Simulation summary

We ran DFT (r2SCAN) on Mg2Ru2Si (C2/c) and found that its unit-cell volume is 334.6 Å³ and its number of atoms in the cell is 20.
We ran PET-OMAD-S (machine-learned potential) on PbSnTe2 (P2/m) and found that its unit-cell volume (Z = 1) is 129.3 Å³ and its volume per atom is 32.32 Å³.